First-principles data

Cu6 In1 O8 (space group Fm-3m) | r2SCAN (remark: doubtful: two programs disagree under PBEsol) | energy of formation -0.91 eV per atom
C8H6S2 (space group P21/c), +1.5% uniaxial strain along [001], other dimensions held | PET-OMat-S+D3(BJ) (machine-learned potential) | energy relative to the unstrained cell 0.138 meV/atom | uniaxial stress, positive in tension 0.220 GPa
C2 Rh1 S1 Ti4 (space group P-6m2) | r2SCAN | energy of formation -1.09 eV per atom
Ag1 Au2 In2 Sn3 (space group P-4m2) | r2SCAN | energy of formation 0.08 eV per atom
Li2 Mg1 O2 (space group P-3m1) | PBEsol, with the gap widened to HSE06's | electronic permittivity with the gap widened to HSE06's 2.8 | static permittivity with the gap widened to HSE06's 8.8
A-lanthanum sesquioxide, nitrogen-for-oxygen substitution paired with an yttrium-for-lanthanum substitution | PBE0 (remark: the host may rearrange around N_O–Y_La(+5); N_O–Y_La(+5) may not be converged; the host may rearrange around N_O–Y_La(+4)) | transition level above valence band (+5/+4) 1.64 eV
Mo6 V1 (space group C2/m) | PBEsol | lattice constant a 7.607 Å | lattice constant b 4.388 Å | lattice constant c 6.766 Å | density 9.946 g/cm³ | mean distance to the nearest neighbour 2.664 Å | mean distance from Mo to its 8 nearest neighbours 2.689 Å
monoclinic gallium sesquioxide, chlorine-for-oxygen substitution paired with a zinc-for-gallium substitution | PBE0 | transition level above valence band (+2/+1) 0.71 eV | transition level above valence band (+1/0) 0.91 eV
strontium zincate (space group P3121) | r2SCAN | energy above hull 27 meV/atom | cohesive energy 4.53 eV/atom | density 5.06 g/cm³
Ag1 Cr2 Fe1 O8 (space group P-3m1) | r2SCAN+U | other spins edge below the valence band top 0.00 eV | other spins edge above the conduction band bottom 0.73 eV
Fe1 Rh1 Ta2 (space group P4/mmm) | r2SCAN | states at the Fermi level 1.01 per eV per atom
Ca1 H1 Hg1 P1 (space group P63mc) | AK13 | mean electron mass 0.31 electron masses